DFT-LDA predicts that InGaAl2N4 in R3m (-2.4% biaxial strain in the (0001) plane) has a strain energy of 18.38 meV per atom and a half-trace of the in-plane stress tensor (compression negative) of -10.65 GPa.

r2SCAN+D3(BJ) predicts that La2AsN in P4/mmm (+1.2% uniaxial strain along [110]) has a strain energy of 1.791 meV per atom and a uniaxial stress (+ tensile, − compressive) of 1.986 GPa.

PET-OMAD-S (machine-learned potential) gives Y2NbVO8 in I-4m2 (+1% biaxial strain in the (110) plane, other dimensions held) a strain energy of 2.569 meV per atom and a half-trace of the in-plane stress tensor (compression negative) of 2.934 GPa.

PET-OMAD-S+D3(BJ) (machine-learned potential) predicts that InAlSTe in Pm (-1% biaxial strain in the (001) plane) (remark: doubtful: it relaxed to a cell whose proportions differ from the given one's by over 8%) has a strain energy of 0.934 meV per atom and a half-trace of the in-plane stress tensor (compression negative) of -0.656 GPa.